1. SrCa2CuF8 (space group P-1): r2SCAN meta-GGA elastic constant (C11) 92.9 GPa, elastic constant (C12) 34.4 GPa, elastic constant (C13) 47.9 GPa, elastic constant (C22) 116 GPa, elastic constant (C23) 39.1 GPa, elastic constant (C33) 99.0 GPa
2. BiCoO(PO4) (space group P21/c): r2SCAN+U elastic constant (C11) 133 GPa, elastic constant (C12) 47.6 GPa, elastic constant (C13) 62.2 GPa, elastic constant (C22) 174 GPa, elastic constant (C23) 68.4 GPa, elastic constant (C33) 148 GPa
3. SrZnSn(PO4)2 (space group P-1): r2SCAN meta-GGA elastic constant (C44) 27.2 GPa, elastic constant (C55) 28.4 GPa, elastic constant (C66) 31.0 GPa, elastic constant (C14) 5.7 GPa, elastic constant (C15) -24.4 GPa, elastic constant (C16) -16.2 GPa
4. TaVO4 (space group C2/m): r2SCAN+U elastic constant (C46) -1.5 GPa
5. ZrTaAs (space group Pnma): r2SCAN meta-GGA elastic constant (C44) 113 GPa, elastic constant (C55) 80.2 GPa, elastic constant (C66) 137 GPa
6. Ba2FeIr3O12 (space group R-3m): r2SCAN meta-GGA elastic constant (C11) 208 GPa, elastic constant (C12) 61.5 GPa, elastic constant (C13) 78.7 GPa, elastic constant (C33) 279 GPa, elastic constant (C44) 67.7 GPa, elastic constant (C14) -1.4 GPa
7. La2Ni9In (space group Cmmm): r2SCAN meta-GGA elastic constant (C11) 199 GPa, elastic constant (C12) 104 GPa, elastic constant (C13) 98.7 GPa, elastic constant (C22) 210 GPa, elastic constant (C23) 80.2 GPa, elastic constant (C33) 243 GPa
8. C12H13F3N2O5 (space group P1): r2SCAN+rVV10 elastic constant (C24) -3.1 GPa, elastic constant (C25) -2.8 GPa, elastic constant (C26) 6.9 GPa, elastic constant (C34) -4.6 GPa, elastic constant (C35) -1.6 GPa, elastic constant (C36) 2.8 GPa
9. HfRuZn4 (space group F-43m): r2SCAN meta-GGA elastic constant (C11) 306 GPa, elastic constant (C12) 88.5 GPa, elastic constant (C44) 90.4 GPa
10. Ba3Ga2GeSi (space group Imm2): r2SCAN meta-GGA elastic constant (C11) 88.3 GPa, elastic constant (C12) 15.1 GPa, elastic constant (C13) 17.3 GPa, elastic constant (C22) 72.7 GPa, elastic constant (C23) 23.8 GPa, elastic constant (C33) 62.9 GPa
11. LaPt5Ga2 (space group Immm): r2SCAN meta-GGA elastic constant (C11) 211 GPa, elastic constant (C12) 138 GPa, elastic constant (C13) 118 GPa, elastic constant (C22) 321 GPa, elastic constant (C23) 139 GPa, elastic constant (C33) 235 GPa
12. Rb3Ca2H7 (space group I4/mmm): r2SCAN meta-GGA elastic constant (C11) 47.3 GPa, elastic constant (C12) 8.8 GPa, elastic constant (C13) 9.2 GPa, elastic constant (C33) 41.7 GPa, elastic constant (C44) 12.7 GPa, elastic constant (C66) 16.5 GPa
13. ZrIn5 (space group Cm): r2SCAN meta-GGA (remark: elastically unstable) elastic constant (C11) 93.7 GPa, elastic constant (C12) 40.1 GPa, elastic constant (C13) 45.3 GPa, elastic constant (C22) 100 GPa, elastic constant (C23) 42.8 GPa, elastic constant (C33) 111 GPa
14. Ca4FeNi2C5 (space group C2/m): r2SCAN meta-GGA elastic constant (C46) 1.9 GPa
15. ScIr2Al2 (space group P4/mbm): r2SCAN meta-GGA elastic constant (C11) 230 GPa, elastic constant (C12) 231 GPa, elastic constant (C13) 85.1 GPa, elastic constant (C33) 432 GPa, elastic constant (C44) 74.4 GPa, elastic constant (C66) 46.5 GPa
16. Cu2CoMn3(PO4)6 (space group P1): r2SCAN+U elastic constant (C44) 63.5 GPa, elastic constant (C55) 55.3 GPa, elastic constant (C66) 51.3 GPa, elastic constant (C14) 2.0 GPa, elastic constant (C15) 15.0 GPa, elastic constant (C16) -5.4 GPa